Q: What does r²SCAN+rVV10 give for C$_{12}$H$_{24}$Br$_2$FeN$_{24}$O$_6$ in No. 2?
A: The hole eff. mass (11° from [110]) is 7.0 m_e and the hole eff. mass (10° from [1$\bar{1}$0]) is 43 m_e.

Q: What does r2SCAN meta-GGA give for the cesium rubidium mercury fluoride Cs$_2$RbHg$_3$F$_{12}$ in No. 5?
A: The effective hole mass parallel to b is 3.1 m_e, the m$_h$* (28° from c*) is 5.0 m_e and the hole eff. mass (8° from [10$\bar{1}$]) is 36 m_e.

Q: What does r²SCAN+rVV10 give for NH4Sc(NH3)F4 in C2?
A: The effective hole mass parallel to a is 1.5 m_e and the effective hole mass parallel to b is 7.1 m_e.

Q: What does r²SCAN+rVV10 give for C$_8$H$_{18}$N$_4$O$_3$ in No. 15?
A: The effective hole mass parallel to b is 1.5 m_e and the hole effective mass along [001] is 2.4 m_e.

Q: What does r²SCAN+rVV10 give for Cu$_2$CdGeTe$_3$Se in No. 8?
A: The effective hole mass m$_h$ along the reciprocal axis a* is 0.18 m_e, the hole effective mass along [001] is 1.0 m_e and the effective hole mass parallel to b is 1.1 m_e.

Task: estimate the r2SCAN meta-GGA result for Rb3Ta3O6(BO3)2 in P-62m.
Answer: hole eff. mass (ab plane) 12 m_e and hole effective mass along [001] 2.4 m_e

Q: What does r²SCAN+rVV10 give for C$_8$H$_8$OS$_2$ in No. 4?
A: The effective hole mass parallel to b is 1.4 m_e and the effective hole mass parallel to a is 1.9 m_e.

Q: What does r²SCAN+rVV10 give for LiPdPaS3 in Cmcm?
A: The effective hole mass parallel to a is 0.73 m_e, the hole effective mass along [001] is 3.2 m_e and the effective hole mass parallel to b is 25 m_e.